Computed values

compound, symmetry, method, result
SrYSi4N7, "P63mc, no. 186", derived from a search for surface states (r2SCAN), share of the crystal's semilocal gap that the face keeps 83 %
NbPd3, "Pmmn, no. 59", r2SCAN meta-GGA, calculated band gap 0.00 eV